KNbS2 (space group P63/mmc) was studied in r2SCAN, where its cell volume V (8 atoms) equals 161.2 Å³ and its volume per atom equals 20.15 Å³.
Within r2SCAN, HfTiH3 (space group Cmmm) is found to have a cell volume V of 185.2 Å³ and a number of atoms in the cell of 20.
LaNi2Si2 (space group Fmmm) was studied in PBEsol, where its cell volume V (Z = 4) equals 317.6 Å³.
Within PBEsol, PtPd2NiSiGe3 (space group Pm) is found to have a cell volume V (8 atoms) of 119.6 Å³ and a volume per atom of 14.95 Å³.
Within GFN1-xTB (tight binding), CoNi3Si4 (space group Pm) (remark: doubtful: it relaxed to a cell whose proportions differ from the given one's by over 8%) is found to have a cell volume V of 213.0 Å³ and a number of formula units Z of 2.
C54 TiSi2 was studied in PBEsol, where its cell volume V equals 331.0 Å³ and its number of atoms in the cell equals 24.
Within r2SCAN, Ga2Ti5N3 (space group R-3m) is found to have a cell volume V (hexagonal axes, Z = 3) of 366.3 Å³.
Within PBEsol, cubic SrTiO3 (space group Pm-3m) is found to have a cell volume V (Z = 1) of 59.13 Å³.
Within HSE06, PdCo2Pt5Ni2 (space group P2/m) (remark: doubtful) is found to have a cell volume V of 141.9 Å³ and a number of formula units Z of 1.
Within HSE06, Rb3VSeTe3 (space group R3m) is found to have a cell volume V (hexagonal axes, Z = 3) of 995.7 Å³.
Within PBEsol, BaEu4Na (space group P4/mmm) is found to have a cell volume V of 245.9 Å³ and a number of atoms in the cell of 6.
Ru2Cu (space group P63/mmc) was studied in PET-OMAD-S (machine-learned potential), where its cell volume V (Z = 2) equals 77.79 Å³.